| Formula | Symmetry | System | Functional | Result |
|---|---|---|---|---|
| La₃Cu₂AmO₈ | #99 | - | r²SCAN | atomic volume 13.9 Å³ per atom |
| Sr2Pd4In3Ga | P-4m2 | - | r²SCAN | optical reflectivity R at 450 nm 51 %; optical reflectivity R at 550 nm 70 %; optical reflectivity R at 633 nm 74 %; optical reflectivity R at 650 nm 75 % |
| TiBe | Pm-3m | (310) surface | PBEsol | surface energy σ 2.87 J m⁻² |
| Sm₂B₄O₉ | #2 | - | Boltzmann equation in the hybrid HSE06 | coherence (tunnelling) conductivity normalised to total κL at 300 K (HSE06 + BTE) 7.74 %; κL,max/κL,min at 300 K (HSE06, BTE) 1.53; lowest directional lattice thermal conductivity at 300 K from the Boltzmann transport equation with HSE06 3.51 W/m-K; avg. phonon linewidth/frequency (300 K, BTE, HSE06) 1.46 %; κl,avg (HSE06, T = 300 K) 4.56 W/m-K |